Simulation summary

[r²SCAN] K2SrPbI6 (Fm-3m), on the lattice of K2CaPbI6: effective mass of electrons = 0.34 m_0
[PET-MAD-S 1.6 (machine-learned potential)] monoclinic AgAu2Nb (Cm, #8), point defect Au(i)^{0}, 36-atom cell, from the pure elements: energy of formation = 2.5 eV
[rVV10] rhombohedral C4F6 (R-3m, #166), at 6 GPa: average volume per atom = 11 A^3/atom
[GGA-PBEsol] monoclinic BaClPtSr (P21/m, #11): average volume per atom = 30 A^3/atom
[r²SCAN] orthorhombic Al4BaS7 (Pmn21, #31) (remark: signs depend on the cell's orientation): piezoelectric constant e15 = 0.21 C/m², piezoelectric constant e24 = 0.12 C/m², piezoelectric constant e31 = 0.13 C/m², piezoelectric constant e32 = 0.16 C/m², piezoelectric constant e33 = -0.36 C/m²
[r²SCAN] trigonal BiO6PtSr (P312, #149): C11 = 185 GPa, C12 = 112 GPa, C13 = 60.1 GPa, C33 = 91.3 GPa, C44 = 41.4 GPa, C15 = -13.3 GPa
[r2SCAN+rVV10] monoclinic I2O3Rb8 (C2/m, #12): shortest Rb–O bond length = 2.67 Å, shortest Rb–I bond length = 3.62 Å
[r2SCAN+U] AcAlNpO6 (P312): shortest Al–O bond length = 1.93 Å, shortest Np–O bond length = 2.06 Å, shortest Ac–O bond length = 2.54 Å
[r2SCAN+rVV10 with HSE06 band edges] rhombohedral Al3As5Ba3 (R-3c, #167), point defect Va(As), site 18e at 0.63 0 0.25 (remark: further charges may be stable): zero-phonon energy for hole capture at a centre of charge 0 = 1.37 eV, reorganisation energy λ for hole capture by a centre of charge 0 = 0.44 eV, mean phonon energy ħω for hole capture at q = 0 = 24 meV, lower bound on the HR factor for hole capture at charge 0 = 18.3, classical activation energy for non-radiative capture of a hole by the defect with charge 0 = 0.48 eV, PL peak position for radiative hole capture by the 0 charge state = 0.92 eV
[r2SCAN+SOC] hexagonal Si2W, holes (remark: The undoped crystal's own electrons and holes change the coefficient by 10 μV/K or more up to 10¹⁹ per cm³ at 300 K, up to 10²⁰ at 600 K and up to 10²⁰ at 900 K, and the second set's often at heavier doping and lower temperature too. Those values, of which some even have their sign reversed, hang on the gap, and on giving electrons and holes the same relaxation time. HSE06 gives these bands a gap of 0.41 eV): S (600 K, doping 1e+18 cm⁻³) = -6 μV/K, S (600 K, doping 1e+19 cm⁻³) = 38 μV/K, S (600 K, doping 1e+20 cm⁻³) = 176 μV/K, S (600 K, doping 1e+21 cm⁻³) = 87 μV/K
[GGA-PBE] cubic O2Th: single-crystal elastic constant C33 = 351 GPa, single-crystal elastic constant C44 = 69.4 GPa, single-crystal elastic constant C66 = 69.4 GPa [lab value: C44 = 79.7 GPa (cubic, single crystal, 298 K)]
[r²SCAN] ZrNiP2 (P4/nmm): % change in a per 1% change in cell volume = 0.34, percent expansion of the c axis for 1% volume expansion = 0.31